[r2SCAN] Nb2CoPt5 (Amm2): per-atom electron population of the occupied Nb(4d) states = 4.2, centroid of the occupied Nb 4d PDOS (EF = 0) = -3.59 eV, per-atom electron population of the occupied Co(3d) states = 7.7, centroid of the occupied Co 3d PDOS (EF = 0) = -2.59 eV, per-atom electron population of the occupied Pt(5d) states = 8.9, centroid of the occupied Pt 5d PDOS (EF = 0) = -4.17 eV
[PET-MAD-S 1.6 (machine-learned potential)] Zn4STe3 (Pmm2): volume = 26.1 Å³/atom
[r2SCAN] triclinic LiUO6P (P-1, no. 2): shortest P–O distance = 1.53 Å, shortest U–O distance = 1.80 Å, shortest Li–O distance = 1.96 Å
[r2SCAN + SOC] Li4MnSc3S8 (R-3m): total spin magnetisation (μ₀M_spin) = 0.17 T
[r2SCAN] Y3Mg3Rh2Cu (P-62m): average net Bader charge per Y atom = 1.54 e, average net Bader charge per Mg atom = 1.33 e, average net Bader charge per Rh atom = -2.83 e, average net Bader charge per Cu atom = -2.96 e
[r2SCAN+rVV10] C16H15ClN2O2S (P-1): density of states effective mass for electrons = 9.1 m_0, CB effective density of states at 300 K = 6.9e+20 cm⁻³, energy separation to the next conduction band = 0.18 eV, mh = 29 m_0, hole DOS mass mdh = 17 m_0, effective density of states for holes at T = 300 K = 1.7e+21 cm⁻³
[HSE06] C-type Lu2O3, Ce-for-Lu substitution (Ce_Lu), 8a position with (x, y, z) = (0, 0, 0): donor level (0/+1) above Ev = 2.99 eV, donor level (0/+1) below Ec = 2.37 eV
[r2SCAN+rVV10] rhombohedral ordered Ba0.375Ca0.625Te (R-3m, no. 166): theoretical density = 4.70 g/cc, E_hull (compound itself excluded from the hull) = 36 meV per atom, E_coh per atom = 4.32 eV/atom
[PBEsol] hexagonal HfScN2 (P63/mmc, no. 194), neutral Sc on the Hf site (Sc_Hf), 32 atoms per supercell, pure elements as reference: formation enthalpy = -0.23 eV
[r2SCAN+rVV10 shifted to the HSE06 gap] monoclinic C6H19N4O7P (P21, no. 4): principal index of refraction at λ = 589 nm with vibration direction 24° from c = 1.54, refractive index nb at 589 nm = 1.60, n(589 nm) at 31° from the a axis = 1.64
[HSE06] a-La40O60, Cr-for-La substitution (Cr_La) (remark: this method failed its lab check; a learned potential made the glass): site-to-site spread (1σ) of the (+3/+2) transition level above the valence band maximum = 0.15 eV, site-to-site spread (1σ) of the (+2/+1) transition level above the valence band maximum = 0.09 eV, site-to-site spread (1σ) of the (+1/0) transition level above the valence band maximum = 0.16 eV, site-to-site spread (1σ) of the (0/-1) transition level above the valence band maximum = 0.36 eV
[r2SCAN shifted to the HSE06 gap] cubic ZrHfEuRaO6 (F-43m, no. 216): energy at which direct absorption first reaches 10 per micrometre = 5.38 eV, direct optical absorption coefficient α at λ = 589 nm = 0.00 per μm, ideal solar conversion efficiency of a 0.5 micron thick PV cell without phonon-assisted absorption = 6.3 %
[HSE06] monoclinic CoP2O6 (C2/c, no. 15): max. abs. magnetic moment per Co atom (within atomic spheres) = 2.65 μ_B
[SCAN+rVV10] trigonal Ga2Ir2YMg (P-3m1, no. 164), (0001) biaxial strain, ε = -2%: volume = 16.8 Å³/atom
[r2SCAN] trigonal CdAg2STe (P3m1, no. 156), lattice fixed to that of Na2CdSTe (remark: doubtful: the gap is so narrow that the bands may be crossed or inverted): theoretical minimum direct band gap = 0.149 eV
[r2SCAN] tetragonal GaMgCa2N (P4/mmm, no. 123): density of states at the Fermi level = 0.56 per eV per atom